{"compound": "BL NbOsS₄", "method": "r2SCAN+rVV10", "remark": "this method failed a lab check: work of separation", "interfacial work of separation [J m⁻²]": 0.369}
{"compound": "cubic Cu(111) on top of cubic ThSe(100)", "method": "r2SCAN+rVV10", "separation work [J m⁻²]": 1.85, "shortest interatomic distance across the interface [Å]": 2.69, "contact potential difference Φ(film) − Φ(substrate) [eV]": 2.28}
{"compound": "Pnnm Pd2B(101) on P4/nmm SnO(001)", "method": "r2SCAN+rVV10", "remark": "this method failed a lab check: work of separation", "separation work [J m⁻²]": 1.44}
{"compound": "Cu(001) on Ta2O5(100) (B-type pentoxide structure)", "method": "r2SCAN+rVV10", "remark": "this method failed a lab check: a work of adhesion's change between two substrates", "ideal work of separation (W_sep) [J m⁻²]": 0.990, "Wad (capped at 2γ_metal) [J m⁻²]": 0.989, "wetting angle θ [°]": 121}
{"compound": "hexagonal Si₃N₄(101̄0) on top of hexagonal K₃As(0001)", "method": "r2SCAN+rVV10", "separation work [J m⁻²]": 1.78, "shortest interatomic distance across the interface [Å]": 2.32, "interface dipole Δ [eV]": 3.56}
{"compound": "Pm-3m LuPd(110) on P63/m Nb3Se4(10-10)", "method": "r2SCAN+rVV10", "separation work [J m⁻²]": 1.98, "shortest interatomic distance across the interface [Å]": 2.81, "contact potential difference Φ(film) − Φ(substrate) [eV]": -1.51}
{"compound": "cubic Ir(110) on top of orthorhombic AgCuS(010)", "method": "r2SCAN+rVV10", "remark": "this method failed a lab check: work of separation", "separation work [J m⁻²]": 2.93}
{"compound": "Hf-terminated SrHfO₃(101) with a TiAl(101) overlayer", "method": "r2SCAN+rVV10", "remark": "this method failed a lab check: a work of adhesion's change between two substrates", "ideal work of separation (W_sep) [J m⁻²]": 1.63, "Wad (capped at 2γ_metal) [J m⁻²]": 1.63, "wetting angle θ [°]": 102}